First-principles data

Within PET-OMAD-S (machine-learned potential), Ti3Mo5 in C2 is found to have a ΔEf of -0.15 eV/atom.
Within r2SCAN meta-GGA, VCuZn in I4mm is found to have an absorptive part of the interband relative permittivity at 3 eV of 15 and an absorptive part of the interband relative permittivity at 5 eV of 7.9.